First-principles data

PtPdNi2V [#11] was studied in r²SCAN, where its V 3d PDOS per atom integrated over occupied states equals 3.8, its band center ε_3d − E_F of occupied V states equals -2.69 eV, its Ni 3d PDOS per atom integrated over occupied states equals 8.8, its band center ε_3d − E_F of occupied Ni states equals -1.87 eV, its Pd 4d PDOS per atom integrated over occupied states equals 9.3 and its band center ε_4d − E_F of occupied Pd states equals -3.49 eV. Interstitial Sr in Sr2Hf3O8 [C2/m] was studied in r2SCAN with HSE06 band edges (remark: further charges may be stable), where its no-phonon line energy for hole trapping by the defect in charge state +1 equals 4.86 eV, its relaxation energy for hole capture in charge state +1 equals 1.30 eV, its avg. phonon energy (h⁺ capture at q = +1) equals 58 meV, its lower limit of the Huang-Rhys parameter for hole capture at q = +1 equals 22.6, its classical activation barrier to radiationless hole capture at a centre of charge +1 equals 2.43 eV and its vertical emission energy for radiative hole capture by the +1 state equals 3.56 eV. Within r²SCAN, Ga2In4Ba [#65] is found to have a NN Ga–Ga separation of 2.61 Å, a NN In–Ga separation of 2.84 Å and a NN Ba–Ga separation of 3.72 Å. Within r²SCAN, the (11-22) surface of NiAs-type FeSb [P63/mmc] (ending in half a plane of Fe over Sb, Fe and Sb) is found to have a γ_surf of 0.65 J/m². Within r2SCAN+U, NiSe2O5 [C2/c] is found to have a mean atoms-in-molecules (AIM) basin volume for Ni of 9.1 Å^3, a mean atoms-in-molecules (AIM) basin volume for Se of 14.2 Å^3 and a mean atoms-in-molecules (AIM) basin volume for O of 13.4 Å^3. Al3MnGe [#4] was studied in r²SCAN, where its calculated band gap equals 0.00 eV. Within r2SCAN-L, ordered RbI0.25Cl1.75 [#38] (remark: doubtful: it includes the strain energy of another functional's geometry) is found to have an excess enthalpy over a mechanical mixture of I4/mmm RbCl2 and I4/mmm RbI2 of 41.17 meV per atom. Within r²SCAN, Zn7PtLa2 [#115] is found to have a DOS(E_F) (with SOC) of 0.62 per eV per atom and an E_coh (SOC) of 2.78 eV per atom. Sn(SO4)2 [P21/c] was studied in HSE06, where its formation energy from the elements equals -1.36 eV per atom. As measured, Sn(SO4)2 (phase not stated) has a formation enthalpy of -389.4 kcal/mol (298 K). Ga4N2PAs [R3m] was studied in MACE-MPA-0 (machine-learned potential), where its lowest zone-centre optic mode frequency (negative when imaginary) equals 50.73 1/cm. Within r²SCAN, a Hf2Ni/β-Ga2O3(001) stack is found to have an energy per unit interface area of -3.15 J/m². cubic ZrCaF6 was studied in r²SCAN, where its lowest zone-centre optic mode frequency (negative when imaginary) equals 18.75 1/cm, its average electronic part of the relative permittivity equals 1.898, its directionally averaged long-wavelength refractive index equals 1.378 and its extraordinary minus ordinary refractive index equals 0.000. Within PBEsol, YLi5O4 [#12] is found to have a formation energy from the elements of -2.14 eV per atom. Pb3Zr2TiO9 [P3m1] was studied in r²SCAN, where its largest longitudinal piezoelectric stress constant equals 8.58 C/m2, its magnitude of d_h equals 16.6 pC/N, its maximum longitudinal piezoelectric voltage coefficient equals 82.1 mV m/N, its largest squared electromechanical coupling coefficient for thickness vibration equals 36.7 %, its largest squared electromechanical coupling factor for thickness-shear vibration equals 76.1 % and its thin-film piezo coefficient e31f (max.) equals 15.1 C/m2. Co_Cu in CdCu2GeTeSe3 [#8] (in the growth regime where the defect forms most readily) was studied in r2SCAN+rVV10 with HSE06 band edges (remark: further charges may be stable), where its formation energy with the Fermi level at midgap equals 0.68 eV. YNaI4 [#13] was studied in an estimate of Ce³⁺'s light (r2SCAN+U ΔSCF and a learned potential's force constants), where its estimated Ce³⁺ Stokes shift equals 0.11 eV and its estimated FWHM of each of the two Ce³⁺ emission bands at room temperature equals 125 meV. GdCsS4 [#125] was studied in r2SCAN+rVV10, where its effective hole mass parallel to the ab plane equals 0.38 mₑ. IrZn2CuO6 [#14] was studied in r²SCAN, where its conduction-band density-of-states effective mass equals 5.5 mₑ, its N_c at room temperature equals 3.2e+20 cm⁻³, its splitting between the lowest CB and the next like-spin CB equals 0.00 eV, its m_h* equals 2.8 mₑ, its hole DOS mass m_dh equals 3.1 mₑ and its VB effective density of states at room temperature equals 1.4e+20 cm⁻³. Within r²SCAN, Ru3GdB2 [#191] is found to have a bandwidth of hyperbolic dispersion of 0.00 eV and an avg. Im ε_inter for λ from 800 to 2500 nm of 43. Al7Cu6Co [#10] (biaxial ε_∥ = -1.5%, (001) plane) was studied in PBEsol, where its elastic strain energy equals 3.420 meV per atom and its half-trace of the in-plane stress tensor (compression negative) equals -2.939 GPa. Cu2Bi2O2TeSe [#99] was studied in r²SCAN, where its linear pressure coefficient of E_g equals 54.2 meV/GPa, its calculated band-gap deformation potential dE_g/d ln V equals -4.25 eV, its calculated volume deformation potential of the minimum direct band gap equals -4.71 eV and its bulk modulus under hydrostatic loading equals 78.4 GPa. Within r²SCAN, Ag2LaCa [#225] is found to have a Fermi-level density of states of 0.79 per eV per atom. GaIr2Sc6 [#71] was studied in r²SCAN, where its product of resistivity and electron mean free path along the least favourable axis equals 46.5 ×10⁻¹⁶ Ω m². Within MACE-MPA-0 (machine-learned potential), Te3MoO12 [#47] is found to have a volume per atom of 14.1 A^3/atom.